{"compound": "monoclinic Mg2Pd3Ga2 intermetallic", "space_group": "C2/m", "method": "r²SCAN", "shear modulus [GPa]": 24.5, "Young's modulus [GPa]": 68.1, "Poisson ratio": 0.39, "density [g/cm³]": 7.34, "hydrostatic bulk modulus [GPa]": 104, "universal anisotropy index": 6.5}
{"compound": "trigonal LiIrO2 (lithium iridium oxide)", "space_group": "P-3m1", "method": "RPA@r2SCAN", "energy of formation [eV/atom]": -1.11}